Calculated properties

SrAgSb in P63/mmc | GGA-PBE | conventional cell volume 174.5 Å³ | number of formula units Z 2
HfMo<sub>2</sub>N<sub>3</sub> in P-3m1, trigonal | GGA-PBEsol | unit cell volume 62.11 Å³ | number of formula units Z 1
UIn3I2Br6 in C2/m | r2SCAN+U | volume of the conventional unit cell 909.8 Å³ | number of formula units Z 2
TaTiCrRu in P4mm, tetragonal | r²SCAN | conventional cell volume (Z = 1) 59.01 Å³ | volume per atom 14.75 Å³
MgCd<sub>3</sub>SeTe<sub>3</sub> in Pm, monoclinic | r²SCAN | unit-cell volume 265.0 Å³ | number of atoms in the cell 8
RhPd<sub>2</sub>PtGe<sub>2</sub> in Pmc2<sub>1</sub>, orthorhombic | r²SCAN | unit cell volume (Z = 2) 178.6 Å³
Nb2SeS2 in P21/m | optB88-vdW | cell volume V (Z = 2) 192.6 Å³ | volume per atom 19.26 Å³
Ba<sub>2</sub>Pt<sub>4</sub>Zn<sub>5</sub> in Fmmm, orthorhombic | r²SCAN | unit-cell volume 915.6 Å³ | number of atoms in the cell 44
L21 Ni<sub>2</sub>TiSn | HSEsol | volume of the conventional unit cell 216.0 Å³ | number of atoms in the cell 16
NaSm<sub>3</sub>SiS<sub>7</sub> in P6<sub>3</sub>, hexagonal | r²SCAN | volume of the conventional unit cell (Z = 2) 511.9 Å³
strontium plumbate (SrPbO<sub>3</sub>) in R-3, rhombohedral | HSE | cell volume V (hexagonal axes) 473.1 Å³ | number of atoms in the cell 30 | volume per atom 15.77 Å³
Rb<sub>2</sub>Li<sub>2</sub>PuO<sub>4</sub> in C2/m, monoclinic | r²SCAN | volume of the conventional unit cell (Z = 2) 271.6 Å³
sodium niobate (NaNbO<sub>3</sub>) in P-1, triclinic | r²SCAN | unit cell volume (Z = 2) 135.0 Å³
Li<sub>2</sub>AuSb in F-43m, cubic | r²SCAN | conventional cell volume (Z = 4) 281.9 Å³
ZnAlAsS in Cm, monoclinic | GGA-PBEsol | unit-cell volume 168.9 Å³ | number of formula units Z 2 | volume per atom 21.11 Å³
CuInSO in C2/m | GGA-PBEsol | unit cell volume (16 atoms) 277.8 Å³
cubic pyrochlore yttrium pyrogermanate | r2SCAN+U | unit-cell volume 975.0 Å³ | number of atoms in the cell 88
In2Ga2S2TeSe in P31m | PBE+D3(BJ) | volume of the conventional unit cell 641.4 Å³ | number of formula units Z 3
CsLiTeBr6 in P312 | SevenNet-l3i5+D3(BJ) (machine-learned potential) | unit-cell volume 344.4 Å³ | number of atoms in the cell 9 | volume per atom 38.27 Å³
rhombohedral perovskite LaCuO<sub>3</sub> | SevenNet-l3i5 (machine-learned potential) | cell volume V (hexagonal axes) 353.8 Å³ | number of formula units Z 6
Nb<sub>4</sub>C<sub>2</sub>SnS in P-6m2, hexagonal | TM | unit-cell volume (8 atoms) 116.9 Å³
BaSb<sub>2</sub>B<sub>2</sub>O<sub>7</sub> in R32, rhombohedral | r2SCAN+rVV10 | volume of the unit cell (hexagonal axes) 488.5 Å³ | number of formula units Z 3 | volume per atom 13.57 Å³
rubidium hydroxide (RbOH) in Cmcm, orthorhombic | PET-OMat-S+D3(BJ) (machine-learned potential) | unit-cell volume 204.1 Å³ | number of formula units Z 4
zinc-blende cadmium sulfide in F-43m, cubic | r2SCAN+rVV10 | unit cell volume 200.1 Å³ | number of formula units Z 4 | volume per atom 25.01 Å³
Hf<sub>2</sub>RuPdP<sub>2</sub> in Fdd2, orthorhombic | HSE | unit cell volume 833.6 Å³ | number of atoms in the cell 48
IrIn<sub>2</sub> in Fddd, orthorhombic | GGA-PBE | unit cell volume 984.5 Å³ | number of formula units Z 16
LuCo<sub>2</sub>Ge<sub>2</sub> in I4/mmm, tetragonal | HSEsol | conventional cell volume 146.0 Å³ | number of formula units Z 2
MoO<sub>2</sub>(SeO<sub>3</sub>) in P-1, triclinic | r2SCAN+rVV10 | cell volume (Z = 2) 201.3 Å³
hafnium germanate (HfGeO<sub>4</sub>) in Pmmn, orthorhombic | GGA-PBE | unit cell volume 147.7 Å³ | number of atoms in the cell 12 | volume per atom 12.31 Å³
TlCoAsCl<sub>6</sub> in P312, trigonal | r2SCAN+U+rVV10 | unit-cell volume 248.4 Å³ | number of atoms in the cell 9 | volume per atom 27.60 Å³
YIr4Cd in F-43m | GGA-PBE | volume of the unit cell 423.8 Å³ | number of atoms in the cell 24
SrMg<sub>6</sub>InGa in P4mm, tetragonal | BLYP | unit-cell volume 232.8 Å³ | number of formula units Z 1 | volume per atom 25.87 Å³